Simulation summary

crystal, space group, system, method, remark, result
FeB-type HfSi, Pnma, -, HSE06 + SOC, -, "intrinsic Seebeck coefficient along the a axis at room temperature -23 uV/K; intrinsic Seebeck coefficient along the a axis at 600 K -30 uV/K; intrinsic Seebeck coefficient along the a axis at 900 K -29 uV/K; S_b (undoped, 300 K) -17 uV/K; S_b (undoped, 600 K) -23 uV/K; S_b (undoped, 900 K) -23 uV/K"
NbIr3Al2, P4/mmm, -, DFT (r2SCAN), -, mean atomic volume 14.2 Å3/atom
Ag2InGaSe2Te2, C2, "+3% biaxial strain in (001), no Poisson relaxation", DFT (r2SCAN), -, lowest zone-centre optic mode frequency (negative when imaginary) 21.18 cm-1
Co2Al, Cmmm, -, DFT (r2SCAN), -, plasma energy 5.30 eV; Fermi velocity v_F (rms) 6.27 ×10⁵ m/s; ρ_0λ product 12.3 ×10⁻¹⁶ Ω m²; minimum plasma frequency 4.91 eV; Drude plasma energy (maximum over directions) 5.58 eV; ρ_0λ along the best axis 10.6 ×10⁻¹⁶ Ω m²
V4CN, C2/m, -, PBEsol+DMFT, -, largest persistent d-electron local moment in the paramagnet 0.122 μB; maximum short-time (τ = 0) d-shell moment 1.800 μB; ratio of the quasiparticle effective mass to the band mass 1.267
HfIrPdIn, F-43m, -, DFT (r2SCAN), -, enthalpy of formation -0.73 eV per atom
double perovskite strontium aluminum tantalate, -, +1.5% isotropic strain within the (110) plane, DFT (PBEsol), -, strong-absorption edge at α = 10 × 10⁴ cm⁻¹ 4.320 eV; reflectance R at λ = 589 nm 14.90 %; real refractive index (589 nm) 2.258; extinction coefficient at 589 nm 0.000; real refractive index (193 nm) 2.005
Sr2Cu4SnAs3, P-4m2, -, DFT (r2SCAN), -, bulk modulus B_0 78 GPa
Rb3Li2ZnF9, P-3m1, -, DFT (r2SCAN), -, Zn NQCC (absolute value) 0.725 MHz; highest NQR transition frequency for Zn 0.218 MHz
Ti2MoNi, P4/mmm, -, DFT (r2SCAN), -, Mo NQCC (absolute value) 4.32 MHz; highest NQR transition frequency for Mo 1.30 MHz; zz component of the Ni electric-field-gradient tensor in its principal axis system 3.39 ×10²¹ V/m²; (V_xx − V_yy)/V_zz at the Ni site 0.00; Ni NQCC (absolute value) 13.3 MHz; highest NQR transition frequency for Ni 6.63 MHz
NaGaTe2, I4/mcm, -, r2SCAN + SOC, -, r²SCAN energy gap with spin-orbit interaction 0.41 eV
AgMg(SO4)2, P21/c, -, hybrid DFT (HSE06), -, computed VBM–CBM gap 2.22 eV
Ir2Si on Si(111), -, -, r2SCAN with HSE06 band edges, this method failed its lab check, Schottky barrier to the conduction band 0.80 eV; Schottky barrier to the valence band 0.31 eV
Zr5CuSn3, P63/mcm, -, r2SCAN+rVV10, -, mean atomic volume 20.9 Å3/atom
Ba5Sn3, I4/mcm, hole transport, r2SCAN + SOC, "The undoped crystal's own electrons and holes change the coefficient by 10 μV/K or more up to 10²⁰ per cm³ at 300 K, up to 10²⁰ at 600 K and up to 10²¹ at 900 K, and the second set's often at heavier doping and lower temperature too. Those values hang on the overlap, and on giving electrons and holes the same relaxation time. r2SCAN can close a real gap. HSE06 gives these bands no gap", Seebeck coefficient at 900 K and a carrier concentration of 1e+18 cm⁻³ 29 uV/K; Seebeck coefficient at 900 K and a carrier concentration of 1e+19 cm⁻³ 29 uV/K; Seebeck coefficient at 900 K and a carrier concentration of 1e+20 cm⁻³ 34 uV/K; Seebeck coefficient at 900 K and a carrier concentration of 1e+21 cm⁻³ 31 uV/K
Ca4Au5Si2, P2/m, -, DFT (r2SCAN), -, elastic constant C46 -3.7 GPa